Simulation summary

Calculations on Al3CaNi2 (P6/mmm, no. 191) with r2SCAN yield a unit cell volume of 96.72 Å³ and a number of formula units Z of 1.
Calculations on CNTiZr (R3m, no. 160) with MS-PBEl yield a unit cell volume (hexagonal axes, 12 atoms) of 135.2 Å³ and a volume per atom of 11.27 Å³.
With PBE+D4, we obtain for Ag2AlGaO4 (Pc, no. 7) a unit cell volume of 211.7 Å³, a number of formula units Z of 2 and a volume per atom of 13.23 Å³.
With LDA, we obtain for HfMoN6Zr4 (P3m1, no. 156) a volume of the unit cell of 134.0 Å³ and a number of formula units Z of 1.
Calculations on C2MoW (Pmm2, no. 25) with r2SCAN yield a volume of the conventional unit cell of 41.52 Å³ and a number of formula units Z of 1.
With vdW-DF3-opt2, we obtain for CTeTh (C2/m, no. 12) a conventional cell volume (Z = 4) of 313.3 Å³ and a volume per atom of 26.11 Å³.
Calculations on B3CoNb (Cmcm, no. 63) with r2SCAN yield a conventional cell volume of 173.0 Å³ and a number of atoms in the cell of 20.
With PBE, we obtain for ScAu2CrO4 (P-3m1) a cell volume V (8 atoms) of 105.9 Å³.